1. Li₂SeCl₆ in P1: time-dependent LDA TDDFT principal electron energy-loss peak position 21.0 eV
2. Mo₅B₄C in P4̄m2: time-dependent LDA TDDFT principal electron energy-loss peak position 26.4 eV
3. CrS₂ in P4₂/mnm: time-dependent LDA TDDFT principal electron energy-loss peak position 22.5 eV
4. Mg2Ir5GaB2 in P4/mbm: time-dependent r2SCAN TDDFT principal electron energy-loss peak position 25.1 eV
5. Cu₃Zr₅Te₁₂ in P3̄m1: time-dependent r2SCAN TDDFT principal electron energy-loss peak position 16.7 eV
6. PuCl₂ in P4₂/mnm: time-dependent LDA TDDFT principal electron energy-loss peak position 14.4 eV
7. LiRaBr₃ in Pm3̄m: time-dependent r2SCAN TDDFT principal electron energy-loss peak position 22.3 eV
8. LiAl₄B₃ in P3̄m1: time-dependent r2SCAN TDDFT principal electron energy-loss peak position 17.1 eV
9. WRe₃AlB₄ in Imm2: time-dependent LDA TDDFT principal electron energy-loss peak position 27.0 eV
10. Rb2NaAlCl6 in Fm-3m: time-dependent LDA TDDFT principal electron energy-loss peak position 22.2 eV
11. MgSiS₄ in C2/m: time-dependent LDA TDDFT principal electron energy-loss peak position 19.4 eV
12. ReIrB₄ in P6̄m2: time-dependent LDA TDDFT principal electron energy-loss peak position 28.0 eV